Q: What does r2SCAN+rVV10 give for a (110) slab of cubic RhBa2 (Fm-3m)?
A: The work function is 2.4 eV.

Q: What does rev-vdW-DF2 give for a 2D sheet of rhombohedral YCl (yttrium monochloride) (R-3m) (number of layers: 2)?
A: The work function is 5.0 eV.

Task: estimate the DFT (PBEsol) result for a 2D sheet of V2Se3Te (strained +2.4% along both in-plane axes) (remark: doubtful).
Answer: work function 5.2 eV

Q: What does DFT (r2SCAN) give for a (10-12) slab of hcp ruthenium (P6_3/mmc)?
A: The work function is 4.6 eV.
As measured, Ru (hcp, P63/mmc) has a work function of 4.52 eV (photoelectric).

Task: estimate the r2SCAN+rVV10 result for the (111) surface of Y3ScH (Pm-3m).
Answer: work function 3.5 eV

Q: What does DFT (r2SCAN) give for a (001) slab of monoclinic PtSrP (P2_1/c)?
A: The work function is 3.1 eV.

Q: What does DFT (PBE) give for a (001) slab of B27 iron monoboride (d_slab = 4.0 Å)?
A: The work function is 4.7 eV.
In the lab, FeB (Pnma) shows a work function of 3.6 eV.

Task: estimate the DFT (PBEsol) result for the (11-20) surface of Mn2SeTe (R3m) (6.3 Å film) (remark: not the ground state).
Answer: work function 5.0 eV